{"formula": "crystalline Zr3Nb on amorphous Al2O3 with 2 O/nm² between them", "xc": "r²SCAN with HSE06 band edges", "remark": "a learned potential made the glass; doubtful", "hole barrier [eV]": 4.61}
{"formula": "ScZr on an amorphous SiO2 substrate", "xc": "r²SCAN with HSE06 band edges", "remark": "a learned potential made the glass; doubtful", "hole barrier [eV]": 5.712}
{"formula": "4H-SiC with an amorphous Hf0.8Mg0.2O1.8 overlayer", "xc": "r²SCAN with hybrid band edges", "remark": "a learned potential made the glass", "hole barrier [eV]": 2.208}
{"formula": "crystalline Hf3Zr on an amorphous Al2O3 substrate, with 7 interfacial O atoms per nm²", "xc": "r²SCAN with HSE06 band edges", "remark": "a learned potential made the glass; doubtful", "hole barrier [eV]": 4.833}
{"formula": "crystalline Mo3Hf on an amorphous HfSiO4 substrate, with 4.5 interfacial O atoms per nm²", "xc": "r²SCAN with HSE06 band edges", "remark": "a learned potential made the glass; doubtful", "hole barrier [eV]": 4.468}
{"formula": "crystalline HfAlC2 on an amorphous ZrO2 substrate, with 7 interfacial O atoms per nm²", "xc": "r²SCAN with HSE06 band edges", "remark": "a learned potential made the glass; doubtful", "hole barrier [eV]": 3.536}
{"formula": "Ti3Cu on an amorphous ZrO2 substrate", "xc": "r²SCAN with HSE06 band edges", "remark": "a learned potential made the glass; doubtful", "hole barrier [eV]": 4.10}
{"formula": "4H-SiC with an amorphous Hf0.7Nd0.3O1.85 overlayer", "xc": "r²SCAN with hybrid band edges", "remark": "a learned potential made the glass; 4f levels left out", "hole barrier [eV]": 2.21}
{"formula": "W3Ti on an amorphous HfSiO4 substrate", "xc": "r²SCAN with HSE06 band edges", "remark": "a learned potential made the glass; doubtful", "hole barrier [eV]": 4.64}
{"formula": "GaN with an amorphous HfZnO3 overlayer", "xc": "r²SCAN with hybrid band edges", "remark": "a learned potential made the glass", "hole barrier [eV]": 0.839}
{"formula": "4H-SiC with an amorphous BScO3 overlayer", "xc": "r²SCAN with hybrid band edges", "remark": "a learned potential made the glass", "hole barrier [eV]": 2.80}
{"formula": "AuMo on an amorphous SiO2 substrate", "xc": "r²SCAN with HSE06 band edges", "remark": "a learned potential made the glass; doubtful", "hole barrier [eV]": 4.98}
{"formula": "Ni3Ga on an amorphous HfO2 substrate", "xc": "r²SCAN with HSE06 band edges", "remark": "a learned potential made the glass; doubtful", "hole barrier [eV]": 3.706}
{"formula": "AgW on an amorphous ZrO2 substrate", "xc": "r²SCAN with HSE06 band edges", "remark": "a learned potential made the glass; doubtful", "hole barrier [eV]": 4.016}
{"formula": "GaN with an amorphous Mg0.7Al0.3O1.15 overlayer", "xc": "r²SCAN with hybrid band edges", "remark": "a learned potential made the glass", "hole barrier [eV]": 1.498}
{"formula": "4H-SiC with an amorphous Ca2Ga2O5 overlayer", "xc": "r²SCAN with hybrid band edges", "remark": "a learned potential made the glass", "hole barrier [eV]": 2.965}
{"formula": "crystalline NiPt on amorphous ZrO2 with 4.5 O/nm² between them", "xc": "r²SCAN with HSE06 band edges", "remark": "a learned potential made the glass; doubtful", "hole barrier [eV]": 2.496}
{"formula": "largely disordered Be3Sc on amorphous Al2O3 with 2 O/nm² between them", "xc": "r²SCAN with HSE06 band edges", "remark": "a learned potential made the glass; doubtful", "hole barrier [eV]": 4.957}
{"formula": "crystalline MoTi on amorphous ZrO2 with 7 O/nm² between them", "xc": "r²SCAN with HSE06 band edges", "remark": "a learned potential made the glass; doubtful", "hole barrier [eV]": 4.14}
{"formula": "crystalline AlTi on an amorphous Al2O3 substrate, with 2 interfacial O atoms per nm²", "xc": "r²SCAN with HSE06 band edges", "remark": "a learned potential made the glass; doubtful", "hole barrier [eV]": 4.905}
{"formula": "GaN with an amorphous GexTi1−xO2 (x = 0.9) overlayer", "xc": "r²SCAN with hybrid band edges", "remark": "a learned potential made the glass", "hole barrier [eV]": 2.372}
{"formula": "crystalline VZrN2 on amorphous HfO2 with 2 O/nm² between them", "xc": "r²SCAN with HSE06 band edges", "remark": "a learned potential made the glass; doubtful", "hole barrier [eV]": 3.832}
{"formula": "crystalline HfAlC2 on an amorphous Al2O3 substrate, with 7 interfacial O atoms per nm²", "xc": "r²SCAN with HSE06 band edges", "remark": "a learned potential made the glass; doubtful", "hole barrier [eV]": 3.362}
{"formula": "AlTi on amorphous SiO2", "xc": "r²SCAN with HSE06 band edges", "remark": "a learned potential made the glass; doubtful", "hole barrier [eV]": 5.151}